First-principles data

With r2SCAN+U, we obtain for trigonal CsSrUCl6 [P-31c] a volume magnetization μ0M of 0.097 T. Calculations on orthorhombic CeRu2CP [Cmcm] with r2SCAN meta-GGA yield an elastic stiffness C11 of 266 GPa, an elastic stiffness C12 of 133 GPa, an elastic stiffness C13 of 120 GPa, an elastic stiffness C22 of 380 GPa, an elastic stiffness C23 of 126 GPa and an elastic stiffness C33 of 312 GPa. With HSE06 hybrid DFT, we obtain for monoclinic KTlPu2Cl8 [P2/m] a calculated smallest direct gap of 3.05 eV. Calculations on orthorhombic Li2MnP4O12 [Pnma] with r2SCAN+U yield a mean Bader atomic volume of lithium of 3.5 Å^3, a mean Bader atomic volume of manganese of 10.1 Å^3, a mean Bader atomic volume of phosphorus of 2.9 Å^3 and a mean Bader atomic volume of oxygen of 16.1 Å^3. Calculations on Ba2CuAs2 [C2/m] with HSE06 hybrid DFT yield a calculated smallest direct gap of 0.38 eV, a calculated electronic band gap Eg with SOC included of 0.38 eV and a calculated Eg^dir (with SOC) of 0.38 eV. Calculations on S-site I (site 1 of 2) in triclinic GaPO2S2 [P1] (1 in 12) with r2SCAN meta-GGA yield a net spin magnetic moment per cell of 1 μ_B and a largest local magnetic moment (spin contribution) of 0.132 μ_B. Calculations on tetragonal NiAuIn4 [P4/mmm] with r2SCAN meta-GGA yield a real part ε1 of the complex permittivity for 633 nm light of -0.15 and an imaginary part of the dielectric constant at a wavelength of 633 nm of 19. With HSE06 hybrid DFT, we obtain for monoclinic NaAgO2 [C2/c] a volumetric mass density of 4.411 g cm⁻³, a mean NN distance of 2.084 Å, an a-axis length of 6.284 Å, a b-axis lattice constant of 7.284 Å, a lattice parameter c of 5.733 Å and an interaxial angle β in the conventional cell of 110.8 deg. Calculations on C at an interstitial site in rhombohedral Zr3N [R-3c] with r2SCAN meta-GGA yield an Eb of one added C atom of 1.54 eV, a volume occupied by a single inserted C atom of 2.5 Å^3 and a change in the cell's net magnetic moment due to a single carbon interstitial of 0.00 μ_B. With r2SCAN+U, we obtain for CaV2(P2O7)2 [P-1] an energy above the convex hull of 0.0 meV atom⁻¹ and a volumetric mass density of 3.21 g cm⁻³. With r2SCAN+rVV10, we obtain for Rb5CuO2Te [P4/mmm] an energy above the convex hull of 0.0 meV atom⁻¹, a crystal binding energy relative to isolated atoms of 3.03 eV per atom, a volumetric mass density of 3.74 g cm⁻³ and a ΔEf with SOC of -1.201 eV per atom. Calculations on tetragonal LaIrZnGe2 [I-4m2] with r2SCAN meta-GGA yield a closest Ir–Ge contact distance of 2.51 Å, a closest Zn–Ge contact distance of 2.51 Å and a closest La–Ge contact distance of 3.24 Å. Calculations on trigonal In2Al4P3Sb3 [P3m1] (-3% biaxial strain in the (11-20) plane, other dimensions held) with DFT (PBEsol) yield a lowest q = 0 optical phonon frequency ν_opt (minus sign if imaginary) of 17.86 1/cm. Calculations on Sb substituting for S in MnS [Cmc21] (1 in 16) with DFT-LDA (remark: doubtful) yield a net spin magnetic moment per cell of 0.269 μ_B and a largest local magnetic moment (spin contribution) of 4.204 μ_B. Calculations on monoclinic Ba4AgAuI2 [P2/m] with r2SCAN+rVV10 yield an imaginary part of the interband dielectric function at 3 eV of 3.7 and an imaginary part of the interband dielectric function at 5 eV of 3.8. With r2SCAN meta-GGA, we obtain for hexagonal Ba3AcIr2O9 [P6_3/mmc] a volume magnetization μ0M of 0.048 T and a spin polarisation at the Fermi level of -83 %. Calculations on orthorhombic Mn2Rh3Sn [Cmmm] with r2SCAN + spin-orbit coupling yield a magneto-crystalline anisotropy energy density K_MCA of 0.24 MJ/m³, an anisotropy energy E_ani of 0.066 meV per magnetic atom, an anisotropy field Ba of 0.49 T, a hardness parameter κ of 0.45, a theoretical maximum energy product of 286 kJ/m³ and a spin magnetization of 1.22 T. With r2SCAN meta-GGA, we obtain for monoclinic Ba12Rh2Ag5 [C2/m] a ΔHf of -0.20 eV per atom. With HSEsol, we obtain for RbTlHg2Cl6 [P4/mmm] a clamped-ion dielectric permittivity ε(∞) of 3.82, a min ω_opt(Γ) of -18 1/cm and a highest zone-centre phonon wavenumber with the longitudinal-optical (LO) correction of 327 1/cm. With r2SCAN+rVV10, we obtain for rhombohedral KTl2TbBr6 [R3] a hole effective mass mh* in the (001) plane of 4.4 m_e and a hole mass parallel to the c-axis of 12 m_e. Experimentally, Hf2Si (I4/mcm) has a formation enthalpy of -190 kJ/mol (298 K). With HSE06 hybrid DFT, we obtain for tetragonal Hf2Si [I4/mcm] a ΔHf of -0.81 eV per atom. With SevenNet-l3i5 (machine-learned potential), we obtain for GaAlB3N5 [R3m] (+1.5% biaxial strain in the (0001) plane, other dimensions held) a strain energy of 7.039 meV atom⁻¹ and an avg. in-plane stress (+ = tension) of 9.108 GPa. Calculations on Ca8IrIn2 [C2/m] with r2SCAN meta-GGA yield an elastic stiffness C44 of 17.1 GPa, an elastic stiffness C55 of 13.1 GPa, an elastic stiffness C66 of 19.2 GPa, an elastic stiffness C15 of -4.0 GPa, an elastic stiffness C25 of 3.7 GPa and an elastic stiffness C35 of -2.7 GPa. With r2SCAN + spin-orbit coupling, we obtain for orthorhombic Mg2ScO2(BO3) [Pbam] a r2SCAN gap with SOC of 5.27 eV.